compound, space group, case, functional, remark, result
bismuth gallium oxide (BiGaO₃), R3c, "(112̄0) facet, 5.5 Å slab", PBEsol, -, surface electron affinity 2.7 eV
Hf2ZrS6, -, "neutral S vacancy (next to 2 Hf and 1 Zr) in a sheet, 27-atom cell", HSEsol, doubtful, electron affinity 4.8 eV
Sc₂TiSiO₇, Cm, "(010) facet, 8.7 Å slab", PBE, -, surface electron affinity 2.6 eV
InAl₂NP₂, P3m1, "(112̄0) facet, 5.6 Å slab", PBE, -, surface electron affinity 4.5 eV
MoTe₂ (molybdenum ditelluride), -, freestanding sheet, HSE06, -, electron affinity 3.7 eV
indium aluminum phosphide (InAl₂P₃), P3m1, "(112̄0) facet, 7.9 Å slab", HSEsol, -, surface electron affinity 4.1 eV
Cs₃BrI₂, Cmmm, "(100) facet, 6.3 Å slab", PBE0@PBE, -, surface electron affinity 0.9 eV
HfNCl (hafnium nitride chloride), -, "Zr-for-Hf substitution in a sheet, site fraction 1/8", PBE, -, electron affinity 4.4 eV
ordered PbZr₀.₅Ti₀.₅O₃, Amm2, "(010) facet, 12.0 Å slab", PBE, -, surface electron affinity 2.9 eV
BP (boron phosphide), P6₃/mmc, "freestanding sheet, thickness of 2 layers", LDA, -, surface electron affinity 5.1 eV
HfSSe, P3m1, "freestanding sheet, thickness of 3 layers", HSE06@PBE, doubtful, surface electron affinity 4.7 eV